Simulation summary

r²SCAN+rVV10 gives Y2Te2S (Immm) a unit cell volume (Z = 2) of 309.4 Å³. r²SCAN+rVV10 gives Sr3Ca3SnS8 (R-3m) a conventional cell volume (hexagonal axes) of 1169 Å³ and a number of atoms in the cell of 45. MS-B86bl gives Mg2InPN4 (Pmn21) a conventional cell volume of 194.5 Å³, a number of atoms in the cell of 16 and a volume per atom of 12.15 Å³. LAK predicts that bütschliite K2Ca(CO3)2 has a unit-cell volume (hexagonal axes, 33 atoms) of 448.8 Å³. r²SCAN+rVV10 gives CsTlTcBr6 (C2) a volume of the unit cell of 709.2 Å³ and a number of formula units Z of 2. DFT-r2SCAN predicts that OsGa2 (I4/mmm) has a conventional cell volume (6 atoms) of 84.42 Å³ and a volume per atom of 14.07 Å³. SevenNet-0+D3(BJ) (machine-learned potential) gives CI4 (Cmc21) a cell volume V (Z = 4) of 681.8 Å³ and a volume per atom of 34.09 Å³. DFT-r2SCAN gives NaGaAs (C2/m) a unit-cell volume of 262.0 Å³ and a number of formula units Z of 4. DFT-PBE predicts that SnBi2Te4 (I-4m2) has a cell volume of 505.6 Å³ and a number of atoms in the cell of 14. r²SCAN+U predicts that RbMgVCl6 (P312) has a cell volume (Z = 1) of 259.0 Å³. DFT-r2SCAN predicts that Ca2IrPd3Sn4 (P-4m2) has a volume of the unit cell of 218.7 Å³, a number of formula units Z of 1 and a volume per atom of 21.87 Å³. DFT-r2SCAN predicts that Mg2AlB2 (Cmmm) has a cell volume (Z = 2) of 129.2 Å³ and a volume per atom of 12.92 Å³. r²SCAN+rVV10 gives CsSc12As6Te9 (P-62m) a cell volume V of 795.8 Å³ and a number of atoms in the cell of 28. DFT-PBEsol gives InGaBP3 (P3m1) a volume of the conventional unit cell of 112.6 Å³ and a number of atoms in the cell of 6. OFR2 predicts that YRh2PtB (P4/mmm) has a cell volume V of 73.80 Å³ and a number of atoms in the cell of 5. MACE-MPA-0 (machine-learned potential) predicts that CaIrRh (Imma) has a unit cell volume of 218.6 Å³ and a number of formula units Z of 4.